Q: What does DFT-r2SCAN give for the Bi6 O12 Se1 (11-20) surface [R-3, #148] (top layer Bi, then O and BiO, from the bulk band edges)?
A: The surface electron affinity is 2.65 eV.

Q: What does OFR2 give for the In1 O4 Ta1 (100) surface [Cmmm, #65] (thickness t = 16.9 Å)?
A: The surface electron affinity is 5.87 eV.

Task: estimate the r2SCAN+rVV10 result for the (010) surface of Tl4S3 [P21/c] (ending in half a plane of Tl over S, from the bulk band edges).
Answer: surface electron affinity 3.61 eV

Task: estimate the r2SCAN+rVV10 result for the S12 Sn5 Ti3 (10-1) surface [Pm, #6] (top layer Sn, then S, 2 S and Sn, from the bulk band edges).
Answer: surface electron affinity 4.16 eV

Q: What does DFT-HSE06 give for the (010) surface of Ca2(Se2O5)(SeO3) [P-1] (ending in O over O, Se and Se, from the bulk band edges)?
A: The surface electron affinity is 2.35 eV.

Task: estimate the DFT-r2SCAN result for the (100) surface of La3NOS2 [C2/m] (7.8 Å film).
Answer: surface electron affinity 2.23 eV

Q: What does DFT-HSE06 give for the Cu1 Ho1 S2 (001) surface [Pnma, #62] (top layer Cu, then a half layer of S and 2 Ho, from the bulk band edges) (remark: 4f levels left out)?
A: The surface electron affinity is 3.46 eV.

Q: What does DFT-HSE06 give for the Bi2 O7 Si2 (110) surface [C2/m, #12] (thickness t = 5.6 Å)?
A: The surface electron affinity is 3.22 eV.